Within dielectric-dependent PBE0, amorphous Nd<sub>0.7</sub>Ti<sub>0.3</sub>O<sub>1.65</sub> on a gallium nitride substrate (remark: a learned potential made the glass; 4f levels left out) is found to have a calculated energy gap of the insulator of 5.290 eV. Within r2SCAN, the (010) surface of Co2Pt2NiAl (space group C2/m) (5.5 Å film) is found to have a γ<sub>surf</sub> of 2.04 J/m2. Within SCAN+rVV10, a sheet of Hf<sub>2</sub>Zr<sub>2</sub>S<sub>5</sub>Te<sub>3</sub> (space group #6) (1-layer) (remark: doubtful: it includes the strain energy of another functional's geometry) is found to have an enthalpy of formation of -1.42 eV per atom. Within HSE06, Ge on La's site in amorphous La2O3 (mean over sites) (remark: this method missed its lab check; a learned potential made the glass) is found to have a vertical charge transition level above the VBM, charge 0 to +1 of 0.75 eV, an E<sub>C</sub> − E<sub>t</sub>, vertical transition 0 → +1 of 4.00 eV, a vertical charge transition level above the VBM, charge 0 to -1 of 3.67 eV, an E<sub>C</sub> − E<sub>t</sub>, vertical transition 0 → -1 of 1.08 eV, a vertical charge transition level above the VBM, charge -1 to 0 of 0.69 eV and an E<sub>C</sub> − E<sub>t</sub>, vertical transition -1 → 0 of 4.05 eV. Within CHGNet 0.3.0+D3(BJ) (machine-learned potential), Sr<sub>2</sub>CoZnO<sub>2</sub>Se<sub>2</sub> (space group #156) (uniaxially strained by -1.5% along [11-20], zero transverse strain) (remark: not the ground state; without LO-TO splitting) is found to have a top zone-centre optical mode of 559 1/cm. Within PBEsol, β-Al<sub>2</sub>TiO<sub>5</sub> (space group #63) ((100) in-plane biaxial strain of -0.75%) is found to have a softest optical mode frequency at q = 0 (negative if unstable) of 176.7 1/cm, an average ε<sub>∞</sub> of 4.153 and a static refractive index n(0) averaged over directions of 2.038. In the lab, unstrained Al2TiO5 (Cmcm) shows a refractive index of 2.025 (at 589 nm, least principal value). Ba2MnB6O12 (space group R-3) was studied in HSE06, where its calculated band-gap energy equals 5.12 eV. Nb10Ge6B (space group P-31m) was studied in r2SCAN, where its Nb-4d N(E<sub>F</sub>) per eV per Nb atom equals 0.60, its Ge-4s N(E<sub>F</sub>) per eV per Ge atom equals 0.007, its Ge-4p N(E<sub>F</sub>) per eV per Ge atom equals 0.085 and its B-2p N(E<sub>F</sub>) per eV per B atom equals 0.050. Within r²SCAN with HSE06 band edges, a vanadium-on-lithium substitution in Li<sub>7</sub>NbO<sub>6</sub> (space group #146) (Wyckoff position 9b at (0.01, 0.39, 0.46), most favourable chemical potential limit for the defect) (remark: The perfect crystal gains by a distortion that a defect or a carrier set off in another calculation, so it is probably unstable at 0 K, and these numbers are for the undistorted form) is found to have an energy of formation for net charge +4 with the electron chemical potential at the VBM of -10.06 eV, an energy of formation for net charge +3 with the electron chemical potential at the VBM of -8.19 eV, an energy of formation for net charge +2 with the electron chemical potential at the VBM of -5.75 eV, an energy of formation for net charge +1 with the electron chemical potential at the VBM of -2.22 eV, an energy of formation for net charge 0 with the electron chemical potential at the VBM of 1.94 eV and an energy of formation for net charge -1 with the electron chemical potential at the VBM of 6.77 eV. Within r2SCAN, HfIr<sub>2</sub> (space group #141) is found to have a mean net atomic charge of Hf from Bader analysis of 1.80 e and a mean net atomic charge of Ir from Bader analysis of -0.90 e. Ta<sub>2</sub>SiTe<sub>4</sub> (space group #14) was studied in r²SCAN+rVV10, where its atomic volume equals 25.7 Å³ per atom. Within r2SCAN, CrFe<sub>4</sub>Co (space group #123) is found to have a saturation magnetization of 1.91 T and a P(E<sub>F</sub>) of 6 %. A cobalt-on-copper substitution in Cu<sub>2</sub>CdGeSe<sub>2</sub>S<sub>2</sub> (space group #5) was studied in r²SCAN with HSE06 band edges (remark: further charges may be stable), where its full width at half maximum of the emission band at room temperature for hole capture at charge 0 equals 0.22 eV. CaCF (space group #12) was studied in r2SCAN, where its EFG tensor eigenvalue V<sub>zz</sub> for F equals -0.74 ×10²¹ V/m² and its asymmetry parameter η of the F EFG tensor equals 0.29. Within BEEF-vdW, NaI (space group #225) is found to have an enthalpy of formation of -1.32 eV per atom. Experimentally, it has a formation enthalpy of -288 kJ/mol (298.16 K). Within r²SCAN + spin-orbit coupling, ZrTiO<sub>4</sub> (space group #12) is found to have a spin-orbit-induced spin splitting in the valence band of 0.00 meV, a coefficient α of the SOC-induced valence-band spin splitting of 0.00 eV Å, a spin splitting Δ<sub>CB</sub> of 0.00 meV and a SOC-induced spin-splitting parameter α (conduction band) of 0.00 eV Å. Within r2SCAN, FrCr<sub>5</sub>S<sub>8</sub> (space group #12) is found to have a magnitude of the spin contribution to the chromium magnetic moment in the presence of SOC of 2.73 μB. Within r2SCAN, Ta2Ru5ZnB2 (space group P4/mbm) is found to have an electronic density of states at the Fermi level N(E<sub>F</sub>) of 0.46 per eV per atom. Pd5Ge (space group C2/m) was studied in r2SCAN, where its unscreened Drude plasma energy equals 3.63 eV, its minimum unscreened ħω_p over polarizations equals 3.41 eV, its plasmonic FOM (−Re ε/Im ε) at 633 nm equals 0.52, its α<sub>s</sub> (opaque sample) equals 34 %, its daylight transmission at 10 nm thickness equals 24 % and its spectral extent of optical hyperbolicity equals 0.00 eV. KRhS<sub>2</sub> (space group #166) (lattice parameters set to AgRhS<sub>2</sub> values) was studied in PBEsol, where its calculated band-gap energy equals 0.00 eV. A phosphorus-on-carbon substitution in antifluorite Mg<sub>2</sub>C (growth conditions most conducive to defect formation) was studied in r²SCAN with HSE06 band edges, where its ΔH<sub>f</sub> (E<sub>F</sub> = E<sub>VBM</sub> + E<sub>g</sub>/2) equals -0.09 eV. AgRuF<sub>7</sub> (space group #14) was studied in r²SCAN+rVV10, where its mean net atomic charge of Ag from Bader analysis equals 1.34 e, its mean net atomic charge of Ru from Bader analysis equals 2.53 e and its mean net atomic charge of F from Bader analysis equals -0.55 e. SrTiSi<sub>2</sub>O<sub>7</sub> (space group #63) was studied in r2SCAN, where its band gap pressure coefficient equals 12.4 meV/GPa, its calculated band gap volume deformation potential equals -1.22 eV, its calculated dE_g^dir/d ln V equals -1.36 eV and its bulk modulus (K) equals 98.4 GPa. Within r²SCAN+rVV10, F-43m ZnS(110) on Pmc21 AlInN2(100) [wurtzite (11-20)] is found to have an ideal work of separation (W<sub>sep</sub>) of 0.905 J/m2, a shortest distance across the interface of 1.96 angstrom and an interface dipole of 1.16 eV.